Simulation summary

PET-OMat-S (machine-learned potential) predicts that orthorhombic HfZr5AuSn (space group Pmm2) has a bulk modulus B of 110 GPa.
DFT-r2SCAN gives orthorhombic La2HfO5 (space group Pnma) a bulk modulus B of 147 GPa.